First-principles data

Calculations on Pt₂Fe (I4/mmm) with DFT-r2SCAN yield a volume of the unit cell (Z = 2) of 86.22 Å³ and a volume per atom of 14.37 Å³.

With AM05, we obtain for AlN (F4̄3m) a cell volume of 83.92 Å³ and a number of formula units Z of 4.

Calculations on GaInSSe (R3m) with MACE-MPA-0+D3(BJ) (machine-learned potential) yield a unit cell volume (hexagonal axes) of 307.8 Å³ and a number of formula units Z of 3.

With PET-MAD-S 1.6+D3(BJ) (machine-learned potential), we obtain for Sb₄Se₃SI₄ (Pm) a cell volume V of 377.6 Å³, a number of atoms in the cell of 12 and a volume per atom of 31.47 Å³.

With MACE-MPA-0 (machine-learned potential), we obtain for Au₂PdLa₃Mg₃ (P6̄2m) a cell volume (9 atoms) of 227.9 Å³ and a volume per atom of 25.32 Å³.

Calculations on BiScCl6 (C2) with DFT-r2SCAN yield a unit-cell volume (Z = 2) of 486.2 Å³.

With DFT-PBEsol, we obtain for BiSbSe3 (Immm) a conventional cell volume of 527.2 Å³ and a number of atoms in the cell of 20.

With DFT-PBE, we obtain for MoTiHf₂Si₄ (Pmm2) a cell volume V (Z = 1) of 130.6 Å³ and a volume per atom of 16.33 Å³.

With DFT-r2SCAN, we obtain for TlTe (I4/mcm) a volume of the conventional unit cell (16 atoms) of 549.5 Å³.

With DFT-HSE06, we obtain for PtMgO₃ (P6₃22) a volume of the unit cell (10 atoms) of 114.3 Å³ and a volume per atom of 11.43 Å³.

Calculations on In₂CuSi₂N₅ (Pbcn) with DFT-r2SCAN yield a conventional cell volume of 495.6 Å³ and a number of formula units Z of 4.

With DFT-r2SCAN, we obtain for Ga₂IrSi₂ (C2/m) a unit cell volume (Z = 4) of 316.6 Å³ and a volume per atom of 15.83 Å³.

With r²SCAN+rVV10, we obtain for AgKCs₂Cl₆ (Fm3̄m) a cell volume V of 1248 Å³ and a number of formula units Z of 4.

Calculations on SnGeSi₈ (Imm2) with DFT-PBEsol yield a cell volume of 430.7 Å³ and a number of formula units Z of 2.

Calculations on Ga₂CuFe (P4/mmm) with DFT-r2SCAN (remark: doubtful: it relaxed to a cell whose proportions differ from the given one's by over 8%) yield a unit cell volume of 52.39 Å³ and a number of atoms in the cell of 4.

With DFT-r2SCAN, we obtain for InV₂C (P6₃/mmc) a unit cell volume of 105.9 Å³ and a number of formula units Z of 2.

Calculations on GaAlP2 (Pmn21) with PET-MAD-S 1.6 (machine-learned potential) yield a volume of the conventional unit cell of 163.5 Å³ and a number of formula units Z of 2.

With DFT-HSE06, we obtain for La2AlVO6 (C2/m) a unit cell volume (20 atoms) of 228.6 Å³.

Calculations on In₃AlPd₂ (Pn3̄m) with DFT-r2SCAN yield a conventional cell volume of 249.6 Å³ and a number of formula units Z of 2.

With DFT-r2SCAN, we obtain for MgTe2O5 (P42/nbc) a unit-cell volume of 952.3 Å³, a number of formula units Z of 8 and a volume per atom of 14.88 Å³.

Calculations on CuPt-ordered GaAlAs2 (R3m) with DFT-PBE yield a unit cell volume (hexagonal axes, 12 atoms) of 284.0 Å³.

Calculations on Zn₂SrSb₂ (P3̄m1) with DFT-r2SCAN yield a cell volume of 136.1 Å³ and a number of atoms in the cell of 5.

Calculations on NbTaLiKO₆ (R3) with SevenNet-0 (machine-learned potential) yield a unit-cell volume (hexagonal axes) of 386.0 Å³ and a number of atoms in the cell of 30.

Calculations on alpha-BiB₃O₆ with HSE06+D3 yield a volume of the conventional unit cell of 220.4 Å³ and a number of formula units Z of 2.